MoTiSi3C5 in P3m1 by PBEsol+DMFT → maximum dynamically screened moment of a d shell in the paramagnetic state 0.180 Bohr magnetons, highest instantaneous on-site magnetic moment of the d electrons 1.759 Bohr magnetons, QP mass enhancement 1.110
Na2AuP in Cmcm by r²SCAN → ρ 5.33 g/cm³, energy relative to competing phases -92 meV atom⁻¹, cohesive energy 2.81 eV per atom
MgAg6Al2 in Immm, (310)-oriented surface by r²SCAN → electron work function 4.45 eV
Ca2Sb2O2Se3 in C2/m, holes by r2SCAN + SOC (remark: The undoped crystal's own electrons and holes change the coefficient by 10 μV/K or more up to 10¹⁸ per cm³ at 600 K and up to 10¹⁹ at 900 K, and the second set's often at heavier doping and lower temperature too. Those values hang on the gap, and on giving electrons and holes the same relaxation time. r2SCAN usually makes a gap too narrow. HSE06 gives these bands a gap of 0.63 eV) → Seebeck coefficient at 600 K and a carrier concentration of 1e+18 cm⁻³ 278 uV/K, Seebeck coefficient at 600 K and a carrier concentration of 1e+19 cm⁻³ 268 uV/K, Seebeck coefficient at 600 K and a carrier concentration of 1e+20 cm⁻³ 117 uV/K
double perovskite Ba2ScSbO6, at 600 K by r²SCAN → median MFP of heat-carrying phonons 29 nm, κ-weighted median phonon speed 3.2 km/s, median relaxation time of heat-carrying phonons 6.5 ps
CaPd in Pnma by r²SCAN → density of states at the Fermi energy 0.32 per eV per atom
Ac4CoCl5 in Immm by HSE06 → calculated bandgap 0.12 eV
CuAuF6 in R-3 by r2SCAN and HSE06 → highest longitudinal-optic (LO) polar mode frequency 589 cm-1